Simulation summary

## WMoS4 (P-6m2), -1% biaxial strain in the (0001) plane
PBE+D3(BJ) results
strain normal to the (0001) plane: 0.348 %

## trigonal CaSb2Zn2 (P-3m1), biaxial ε_∥ = -1.5%, (0001) plane
r2SCAN results
strain normal to the (0001) plane: 0.929 %

## wurtzite OZn, biaxial ε_∥ = -2.4%, (0001) plane
PBEsol results
strain normal to the (0001) plane: 2.391 %

## hexagonal MgO2Zn (P-6m2), biaxial ε_∥ = -1%, (0001) plane
PBEsol results
strain normal to the (0001) plane: 0.931 %

## rhombohedral KNbO3, biaxial ε_∥ = -0.75%, (0001) plane
PBEsol results
strain normal to the (0001) plane: 0.481 %

## alpha-Ti (P63/mmc), -0.8% biaxial strain in the (0001) plane
PBEsol results
strain normal to the (0001) plane: 0.731 %

## In3GaSe3S (P3m1), +1.5% biaxial strain in the (0001) plane
PBE+D3(BJ) results
strain normal to the (0001) plane: -1.164 %

## trigonal AlGa2N3 (P3m1), biaxial ε_∥ = +1%, (0001) plane
PBEsol results
strain normal to the (0001) plane: -0.417 %

## Li2ZrN2 (P-3m1), -1.6% biaxial strain in the (0001) plane
PBEsol results
strain normal to the (0001) plane: 0.938 %

## trigonal BeCdSSe (P3m1), biaxial ε_∥ = -2.25%, (0001) plane
PBEsol results
strain normal to the (0001) plane: 1.192 %

## rhombohedral Sb (R-3m), -1% biaxial strain in the (0001) plane
PBEsol results
strain normal to the (0001) plane: 1.081 %

## rhombohedral Al4C3, biaxial ε_∥ = -2.4%, (0001) plane
PBEsol results
strain normal to the (0001) plane: 0.731 %

## GaAlN2 (P3m1), -2.4% biaxial strain in the (0001) plane
PBEsol results
strain normal to the (0001) plane: 1.218 %

## SrGaSnH (P3m1), -0.8% biaxial strain in the (0001) plane
PBEsol results
strain normal to the (0001) plane: 0.596 %